Simulation summary

## melt-quenched amorphous HfO<sub>2</sub>-Y<sub>2</sub>O<sub>3</sub>-Al<sub>2</sub>O<sub>3</sub> (molar ratio 71:25.2:3.9)
r²SCAN with HSE06's shift results
remark: a learned potential made the glass
calculated Tauc gap: 5.441 eV
refractive index at 633 nm: 2.026

## melt-quenched amorphous S<sub>55</sub>Ge<sub>34</sub>Te<sub>11</sub>
r²SCAN with HSE06's shift results
remark: a learned potential made the glass; this method failed a lab check: Tauc gap, between like materials
calculated Tauc gap: 1.710 eV

## amorphous Hf39La26Al24Ta11 oxide
r²SCAN with HSE06's shift results
remark: a learned potential made the glass
calculated Tauc gap: 5.238 eV
refractive index at 633 nm: 1.995

## melt-quenched amorphous Ge<sub>42</sub>Se<sub>39</sub>Sb<sub>19</sub>
r²SCAN with HSE06's shift results
remark: a learned potential made the glass; this method failed a lab check: Tauc gap, between like materials
calculated Tauc gap: 0.624 eV

## amorphous Si43B31Al20Y6 oxynitride with 45% N
r²SCAN with HSE06's shift results
remark: a learned potential made the glass
calculated Tauc gap: 5.047 eV
refractive index at 633 nm: 1.769

## melt-quenched amorphous Ge<sub>47</sub>Te<sub>31</sub>As<sub>14</sub>Sb<sub>8</sub>
r²SCAN with HSE06's shift results
remark: a learned potential made the glass; this method failed a lab check: Tauc gap, between like materials
calculated Tauc gap: 0.317 eV

## melt-quenched amorphous Se<sub>30</sub>Ge<sub>29</sub>Te<sub>24</sub>Sb<sub>17</sub>
r²SCAN with HSE06's shift results
remark: a learned potential made the glass; this method failed a lab check: Tauc gap, between like materials
calculated Tauc gap: 0.731 eV

## melt-quenched amorphous Bi<sub>2</sub>O<sub>3</sub>-ZrO<sub>2</sub>-ZnO (molar ratio 38.9:37.5:23.6)
r²SCAN with HSE06's shift results
remark: a learned potential made the glass
calculated Tauc gap: 3.334 eV
refractive index at 633 nm: 2.362

## melt-quenched amorphous Al<sub>2</sub>O<sub>3</sub>-GeO<sub>2</sub>-SiO<sub>2</sub> (molar ratio 46:29.2:24.8)
r²SCAN with HSE06's shift results
remark: a learned potential made the glass
calculated Tauc gap: 5.052 eV
refractive index at 633 nm: 1.671

## melt-quenched amorphous TiO<sub>2</sub>-SiO<sub>2</sub>-TeO<sub>2</sub> (18 mol% TiO<sub>2</sub> and 9 mol% SiO<sub>2</sub>, balance TeO<sub>2</sub>)
r²SCAN with HSE06's shift results
remark: a learned potential made the glass
calculated Tauc gap: 3.501 eV
refractive index at 633 nm: 2.166

## amorphous Si84Ca16 oxynitride with 65% N
r²SCAN with HSE06's shift results
remark: a learned potential made the glass
calculated Tauc gap: 4.856 eV
refractive index at 633 nm: 1.870

## amorphous Zr78Ta22 oxide
r²SCAN with HSE06's shift results
remark: a learned potential made the glass
calculated Tauc gap: 4.843 eV
refractive index at 633 nm: 2.192

## melt-quenched amorphous TiO<sub>2</sub>-ZrO<sub>2</sub>-Ta<sub>2</sub>O<sub>5</sub>-Al<sub>2</sub>O<sub>3</sub> (molar ratio 44.2:33.1:14.7:8)
r²SCAN with HSE06's shift results
remark: a learned potential made the glass
calculated Tauc gap: 4.302 eV
refractive index at 633 nm: 2.178

## melt-quenched amorphous Si<sub>0.57</sub>Sr<sub>0.2</sub>Ca<sub>0.15</sub>Al<sub>0.08</sub>O<sub>0.63</sub>N<sub>0.65</sub>
r²SCAN with HSE06's shift results
remark: a learned potential made the glass
calculated Tauc gap: 4.523 eV
refractive index at 633 nm: 1.840

## melt-quenched amorphous Te<sub>50</sub>Si<sub>26</sub>Ag<sub>24</sub>
r²SCAN with HSE06's shift results
remark: a learned potential made the glass; this method failed a lab check: Tauc gap, between like materials
calculated Tauc gap: 0.536 eV